| formula | symmetry | system | theory | remark | result |
|---|---|---|---|---|---|
| ordered Sr0.75Ca0.25Se2 | P2 | - | hybrid DFT (HSE06) | - | ρ 4.523 g/cc; average distance from each atom to its closest neighbor 2.644 angstrom; cell parameter a 8.771 angstrom; lattice constant b 4.705 angstrom; cell parameter along the c axis 9.258 angstrom; conventional unit cell angle β 116.1 ° |
| Ge3Sb4O12 | I-43d | neutral missing O atom (VO), O-rich regime | DFT (r2SCAN) | - | formation energy E_f 3.54 eV |
| Ba2LaAl2P4 | C2/m | - | r2SCAN+rVV10 | metallic, and in good metals electrons carry most of the heat | Pugh ratio (K/G) 1.88; compressional wave velocity 4.61 km/s; transverse wave speed cT 2.57 km/s; mean acoustic wave velocity 2.86 km/s; T_Debye 290 K; lower limit of lattice thermal conductivity 0.63 W/m·K |
| SrB4Se7 | Pmn21 | - | DFT (r2SCAN) | - | average electron effective mass 0.63 m_0 |
| ordered In0.75Ga0.25 | Pmmn | - | DFT (r2SCAN) | - | mean Bader atomic volume of indium 25.8 Å³; mean Bader atomic volume of gallium 22.4 Å³ |
| Ra8Hg4Sn3Bi | Pm-3m | - | DFT (r2SCAN) | - | shear elastic modulus 14 GPa; Young's modulus of elasticity 34 GPa |
| F-43m BP(110) on P42/mnm SnO2(110) | - | - | r2SCAN+rVV10 | - | interface separation energy 1.72 J m⁻²; minimum distance across the interface d_min 1.39 angstrom; interface dipole (ID) -0.647 eV |
| Y2AgZn16 | R3m | - | DFT (r2SCAN) | - | magnetic moment per atom 0.00 μB per atom |
| Zn3Ti2O7 | Cmc21 | - | DFT (r2SCAN) | - | NLO coefficient d_powder 8.67 pm/V; maximum SHG coefficient d for parallel pump and harmonic polarizations 14.2 pm/V; Miller coefficient 0.081 pm/V |
| InGa3PSb3 | P3m1 | uniaxial [1-100] strain of -1% | DFT (r2SCAN) | - | mean transverse normal strain 0.245 % |
| LiMgBeH5 | C2/c | - | DFT (r2SCAN) | - | mh* (14° from a) 0.73 m_0; mh* (14° from c*) 1.8 m_0; effective hole mass parallel to b 1.8 m_0 |
| TiZnGa2 | P4/mmm | - | DFT (r2SCAN) | - | n(Ti 3d) per atom summed over filled states 3.2; occupied Ti 3d band center relative to the Fermi level -2.00 eV; n(Zn 3d) per atom summed over filled states 9.9; occupied Zn 3d band center relative to the Fermi level -7.98 eV; n(Ga 4s) per atom summed over filled states 1.2; occupied Ga 4s band center relative to the Fermi level -7.23 eV |
| K2CdSnTeSeS2 | Cc | - | r2SCANh | without LO-TO splitting | maximum zone-center phonon frequency (no LO-TO splitting) 346 cm-1 |
| V2NiPd3 | Pmm2 | - | DFT (r2SCAN) | - | principal EFG component Vzz at the Ni site 1.37 ×10²¹ V/m²; Ni quadrupolar asymmetry parameter ηQ 0.04; Ni quadrupolar coupling magnitude 5.38 MHz; position of the highest-frequency peak in the nickel NQR spectrum 2.69 MHz |
| nickelskutterudite (NiAs3) | Im-3 | - | DFT (r2SCAN) | - | E_form -0.19 eV/atom |
| C26H24MnN6O2S2 | P-1 | - | r2SCAN+rVV10 | - | bulk modulus K 15 GPa |